Calculated properties

Q: What does r2SCAN+rVV10 give for AgAlO2 (10-10) on a BaSnO3 (100) substrate, fit 2?
A: The work of separation is 0.993 J/m², the shortest distance across is 2.03 Å and the interface dipole is 0.494 eV.

Task: estimate the DFT-HSE06 result for the (0001) surface of Ba2NF (space group R-3m) (ending in half a plane of F over Ba, from the bulk band edges).
Answer: surface electron affinity 1.38 eV